compound; space group; theory; result
Ti5Se4; I4/m; DFT (r2SCAN); "cell volume (18 atoms) 327.6 Å³; volume per atom 18.20 Å³"
ordered Ga₂AsBr₀.₅Cl₀.₅; No. 6; DFT-PBEsol; conventional cell volume (8 atoms) 216.3 Å³
ScNi₅; No. 191; DFT (r2SCAN); "conventional cell volume 74.94 Å³; number of formula units Z 1; volume per atom 12.49 Å³"
GaInPAs; No. 25; DFT (r2SCAN); "conventional cell volume 96.64 Å³; number of formula units Z 1; volume per atom 24.16 Å³"
Cs₂RbMg₂Br₇; No. 139; r2SCAN+rVV10; "unit cell volume (24 atoms) 795.4 Å³; volume per atom 33.14 Å³"
WSnS₂Se₂; No. 8; r2SCAN+rVV10; "unit cell volume 270.1 Å³; number of atoms in the cell 12"
In₂AlAsSb₂; No. 22; MACE-MPA-0 (machine-learned potential); "conventional cell volume 604.2 Å³; number of atoms in the cell 24"
Co₃Pt₄Cu₅; No. 156; SevenNet-0 (machine-learned potential); "cell volume V 158.9 Å³; number of formula units Z 1"